DFT results

[DFT (PBE)] hexagonal nickel antimonide: N(E) within ~0.2 eV of EF = 0.549 states/eV per atom, ⟨vF⟩ = 5.899 10⁵ m/s
[optB86b-vdW] AlN2W (space group P3m1): N(E) within ~0.2 eV of EF = 0.680 states/eV per atom, ⟨vF⟩ = 2.400 10⁵ m/s